First-principles data

According to DFT (LDA), Pb₃Zn₂S₅ (I-4m2) has a volume of the conventional unit cell of 523.1 Å³ and a number of atoms in the cell of 20.
At the r2SCAN+rVV10 level, CaN₂ (calcium diazenide) (C2/c) shows a conventional cell volume of 151.8 Å³ and a number of atoms in the cell of 12.
According to DFT (r2SCAN), FrCsSe₂ (P6₃/mmc) has a volume of the unit cell (8 atoms) of 361.0 Å³.
According to DFT (r2SCAN), Ge₂In₂STe₄ (Cm) has a unit cell volume (Z = 2) of 539.3 Å³.
At the DFT-PBEsol level, KLa₂FeO₆ (R-3) shows a unit cell volume (hexagonal axes, Z = 3) of 418.0 Å³.
According to PET-OMAD-S (machine-learned potential), BiInO₃ (bismuth indate) (Pna2₁) has a conventional cell volume of 278.9 Å³, a number of formula units Z of 4 and a volume per atom of 13.95 Å³.
According to revTPSS, KCdIrH₆ (F-43m) has a cell volume (Z = 4) of 379.4 Å³.
At the DFT (r2SCAN) level, Zr3Fe (C2/m) shows a unit cell volume of 323.2 Å³ and a number of atoms in the cell of 16.
At the DFT (r2SCAN) level, LaNiCu (P-6m2) shows a volume of the conventional unit cell of 59.49 Å³, a number of atoms in the cell of 3 and a volume per atom of 19.83 Å³.
According to SevenNet-l3i5 (machine-learned potential), Ag3Bi2SbSe6 (P-3m1) has a volume of the unit cell of 299.7 Å³ and a number of formula units Z of 1.
According to PET-OMat-S (machine-learned potential), PbCdS₂ (R3m) has a conventional cell volume (hexagonal axes, 24 atoms) of 734.8 Å³.
At the DFT-PBEsol level, Hf₃ZrCN₃ (Pm-3m) shows a unit cell volume of 93.30 Å³ and a number of atoms in the cell of 8.
At the r2SCAN+rVV10 level, La7RhCl12 (R-3) shows a volume of the unit cell (hexagonal axes) of 2013 Å³ and a number of atoms in the cell of 60.
At the DFT (r2SCAN) level, Ca₅AsP₇ (Cm) shows a unit cell volume of 592.6 Å³, a number of formula units Z of 2 and a volume per atom of 22.79 Å³.
According to DFT (r2SCAN), InPO₄ (indium phosphate) (Cmmm) has a unit cell volume (Z = 2) of 119.5 Å³ and a volume per atom of 9.956 Å³.
At the PET-OMAD-S (machine-learned potential) level, MgBeHg₂S₄ (I-42m) shows a unit cell volume of 339.3 Å³ and a number of formula units Z of 2.